DFT results

At the DFT-HSE06 level, Ni5Ge (C2/m, no. 12) (remark: doubtful) shows a unit cell volume (Z = 2) of 136.2 Å³.
According to revPBE+D3(BJ), ZnAl2S4 (Fd-3m) has a unit cell volume of 991.9 Å³ and a number of atoms in the cell of 56.